Simulation summary

r2SCAN predicts that CuInCl4 in I-4, no. 82 has a lowest optical phonon at the zone centre (negative if imaginary) of 53.04 cm⁻¹, a mean electronic relative permittivity of 3.338 and a long-wavelength refractive index (mean over directions) of 1.827.